antifluorite magnesium silicide, +3% [001] uniaxial strain | DFT (PBEsol) | crystal density 1.977 g cm⁻³ | mean NN distance 2.756 Å | minimum first-shell coordination distance d<sub>min</sub> of Mg 2.756 Å | maximum first-shell bond length around magnesium 2.756 Å | mean ε<sub>trans</sub> -0.474 %; vs experiment: unstrained Mg2Si (antifluorite, Fm-3m): density 1.998 g/cm³
CePd4Al8 in I4/mmm | DFT (r2SCAN) | crystal density 6.11 g cm⁻³ | cohesion energy 4.51 eV/atom | N(E<sub>F</sub>) 0.40 per eV per atom
TmAu3 in Pmmn | DFT (r2SCAN) | crystal density 16.45 g cm⁻³ | decomposition energy ΔE<sub>d</sub> (compound minus competing phases) -15 meV/atom | N(E<sub>F</sub>) 0.32 per eV per atom
Cs2Bi4OF12 in F-43m | r2SCAN+rVV10 | crystal density 5.99 g cm⁻³ | decomposition energy ΔE<sub>d</sub> (compound minus competing phases) 73 meV/atom | cohesion energy 3.92 eV/atom
tungsten molybdenum telluride WMoTe<sub>4</sub> in P-3m1 | r2SCAN+D4 | crystal density 8.44 g cm⁻³ | decomposition energy ΔE<sub>d</sub> (compound minus competing phases) 15 meV/atom
Li4SmTl3 in Ima2 | DFT (r2SCAN) | crystal density 7.70 g cm⁻³ | decomposition energy ΔE<sub>d</sub> (compound minus competing phases) 61 meV/atom | N(E<sub>F</sub>) 0.28 per eV per atom
Ce-Co-Ni compound CeCoNi<sub>4</sub> in Cmmm | DFT (r2SCAN) | crystal density 8.88 g cm⁻³ | decomposition energy ΔE<sub>d</sub> (compound minus competing phases) 23 meV/atom | cohesion energy 4.79 eV/atom | N(E<sub>F</sub>) 0.73 per eV per atom
lithium calcium chloride LiCaCl<sub>3</sub> in R-3c | r2SCAN+rVV10 | crystal density 2.06 g cm⁻³ | decomposition energy ΔE<sub>d</sub> (compound minus competing phases) 46 meV/atom | cohesion energy 4.04 eV/atom
Zr2Rh in I4/mcm | DFT (r2SCAN) | crystal density 7.95 g cm⁻³ | decomposition energy ΔE<sub>d</sub> (compound minus competing phases) 7 meV/atom | cohesion energy 6.19 eV/atom | N(E<sub>F</sub>) 1.35 per eV per atom
half-Heusler RhHfSb in F-43m | DFT (r2SCAN) | crystal density 10.89 g cm⁻³ | cohesion energy 5.84 eV/atom
Li2NiH4 in I4/mmm | DFT (r2SCAN) | crystal density 2.20 g cm⁻³ | cohesion energy 2.74 eV/atom
sodium lithium aluminum arsenide Na<sub>2</sub>LiAlAs<sub>2</sub> in Ibam | r2SCAN+rVV10 | crystal density 3.12 g cm⁻³ | decomposition energy ΔE<sub>d</sub> (compound minus competing phases) 10 meV/atom | cohesion energy 3.05 eV/atom
Ra2CrWO6 in I4/mmm | r2SCAN+U | crystal density 8.98 g cm⁻³
Hf-Co-Sn compound HfCoSn in P-62m, without spin polarization | DFT (r2SCAN) | crystal density 11.57 g cm⁻³ | cohesion energy 5.13 eV/atom | N(E<sub>F</sub>) 0.29 per eV per atom
Hf-Nb-Ir compound Hf<sub>3</sub>Nb<sub>2</sub>Ir<sub>3</sub> in P6<sub>3</sub>/mcm | DFT (r2SCAN) | crystal density 14.92 g cm⁻³ | decomposition energy ΔE<sub>d</sub> (compound minus competing phases) 12 meV/atom | cohesion energy 7.46 eV/atom | N(E<sub>F</sub>) 0.84 per eV per atom
calcium uranium cobalt silicide CaUCoSi<sub>6</sub> in P4mm | DFT (r2SCAN) | crystal density 5.62 g cm⁻³ | decomposition energy ΔE<sub>d</sub> (compound minus competing phases) 126 meV/atom | cohesion energy 4.77 eV/atom | N(E<sub>F</sub>) 0.34 per eV per atom